Simulation summary

r2SCAN predicts that Eu2BiSb2 (Immm, orthorhombic) (uniaxially strained by -1% along [010]) has a magnetic moment per atom of 2.74 Bohr magnetons per atom.
r2SCAN predicts that Zn2CoMn9N12 (Fmmm, orthorhombic) has a magnetic moment per atom of 0.00 Bohr magnetons per atom.
PBEsol predicts that Zr2IrCo (R-3m, rhombohedral) (shear strain of +1.5% between the [110] and [001] directions) has a magnetic moment per atom of 0.00 Bohr magnetons per atom.
r²SCAN+rVV10 predicts that ScZrN (P-6m2) has a magnetic moment per atom of 0.00 Bohr magnetons per atom.